HSE06 predicts that Al4 Ba1 Ca1 Pd2 (Amm2, No. 38) has a lowest optical phonon at the zone centre (negative if imaginary) of 79.82 cm⁻¹.

HSE06+D3(BJ) predicts that Sc3VO4Cl4 (Fmm2) has a lowest optical phonon at the zone centre (negative if imaginary) of 80.77 cm⁻¹.

HSE06 predicts that Ag1 O4 Sr2 (I4/mmm, No. 139) has a lowest optical phonon at the zone centre (negative if imaginary) of 85.10 cm⁻¹.

r2SCAN gives In1 Mg1 Pt1 Zn1 (F-43m, No. 216) a lowest optical phonon at the zone centre (negative if imaginary) of 73.77 cm⁻¹.

HSEsol predicts that ε-TaN (P-62m, No. 189) has a lowest optical phonon at the zone centre (negative if imaginary) of 156.5 cm⁻¹.

MACE-MPA-0 (machine-learned potential) predicts that Ba1 Eu1 Ge6 Ir2 (Amm2, No. 38) has a lowest optical phonon at the zone centre (negative if imaginary) of 49.33 cm⁻¹.

PBEsol gives Cd5 Hg3 S5 Se3 (P3m1, No. 156) a lowest optical phonon at the zone centre (negative if imaginary) of 14.98 cm⁻¹.

PBEsol gives Cu1 Ge2 Sb3 (Imm2, No. 44) (remark: metallic, and in good metals electrons carry most of the heat; the lattice part leaves out scattering by electrons, so may be too high) a lowest optical phonon at the zone centre (negative if imaginary) of 48.94 cm⁻¹, a mean lattice thermal conductivity at 300 K of 13.58 W/(m K) and a mean lattice thermal conductivity at 300 K with a single isotope of each element of 13.89 W/(m K).

PET-OMat-S (machine-learned potential) predicts that Ni5 Pt1 (P-6m2, No. 187) (biaxially strained by -0.75% in the (0001) plane) has a lowest optical phonon at the zone centre (negative if imaginary) of 48.54 cm⁻¹.

PET-MAD-S 1.6 (machine-learned potential) predicts that Al1 F6 Na1 Sr1 (P312, No. 149) has a lowest optical phonon at the zone centre (negative if imaginary) of 29.04 cm⁻¹.

PBEsol gives Ag1 La1 O1 Se1 (P4/nmm, No. 129) (+2% strain along the [001] axis, no transverse cell relaxation) a lowest optical phonon at the zone centre (negative if imaginary) of 41.65 cm⁻¹.

PET-OMat-S (machine-learned potential) gives VCo2Zn (P4/mmm) (+3% shear strain between [110] and [001]) a lowest optical phonon at the zone centre (negative if imaginary) of 168.6 cm⁻¹.